Calculated properties

HfCo2Ge2 in I4/mmm was studied in PBEsol, where its volume of the conventional unit cell (Z = 2) equals 140.2 Å³ and its volume per atom equals 14.02 Å³.
Within PBEsol, BiAgO2 in R-3m is found to have a volume of the conventional unit cell (hexagonal axes, 12 atoms) of 179.2 Å³ and a volume per atom of 14.94 Å³.
NiCo2Zr2 in C2/c was studied in r2SCAN, where its volume of the conventional unit cell (Z = 4) equals 299.6 Å³.
Within HSE06+D3, Ni3Zr3Sb4 in I-43d is found to have a volume of the conventional unit cell of 704.0 Å³, a number of formula units Z of 4 and a volume per atom of 17.60 Å³.
Within PBEsol, RuTeSe in Pmn2_1 is found to have a volume of the conventional unit cell of 121.3 Å³ and a number of formula units Z of 2.
Within MS1, Cu2Ca3O5 in Immm is found to have a volume of the conventional unit cell (20 atoms) of 248.4 Å³ and a volume per atom of 12.42 Å³.
NbMo in Pm-3m was studied in vdW-DF-cx, where its volume of the conventional unit cell (Z = 1) equals 32.95 Å³.
Fe8Mo4Y in I4/mmm was studied in r2SCAN, where its volume of the conventional unit cell (Z = 2) equals 368.9 Å³.
Within WC, rutile HfO2 in P42/mnm is found to have a volume of the conventional unit cell of 74.32 Å³, a number of formula units Z of 2 and a volume per atom of 12.39 Å³.
Within HSE12s, ZrYSb in P4/nmm is found to have a volume of the conventional unit cell of 152.0 Å³ and a number of formula units Z of 2.
Zn15NiV16O48 in P1 was studied in r²SCAN+U, where its volume of the conventional unit cell (80 atoms) equals 844.8 Å³.
V2ThHgO8 in I-4m2 was studied in r²SCAN+rVV10, where its volume of the conventional unit cell (Z = 2) equals 338.2 Å³.
Mg2ZnO3 in Immm was studied in HSE06, where its volume of the conventional unit cell (12 atoms) equals 113.3 Å³ and its volume per atom equals 9.440 Å³.
α-manganous sulfate was studied in PBE, where its volume of the conventional unit cell equals 302.4 Å³ and its number of atoms in the cell equals 24.
double perovskite barium yttrium niobate was studied in r2SCAN, where its volume of the conventional unit cell (40 atoms) equals 605.4 Å³ and its volume per atom equals 15.13 Å³.
CoMnTe2 in P-3m1 was studied in PET-OMat-S (machine-learned potential), where its volume of the conventional unit cell equals 79.80 Å³, its number of formula units Z equals 1 and its volume per atom equals 19.95 Å³.